Ir3Zn on amorphous ZrO2 | DFT (r2SCAN) (remark: a learned potential made the glass; this method failed a lab check: effective work function on HfO₂) | effective work function (EWF): 4.481 eV
W3Sc/ZrO2 stack | DFT (r2SCAN) (remark: a learned potential made the glass; this method failed a lab check: effective work function on HfO₂) | effective work function (EWF): 3.683 eV